Simulation summary

thulium platinum arsenide TmPtAs (P-6m2, hexagonal)
functional: RPBE
ΔE_H (RPBE): -0.35 eV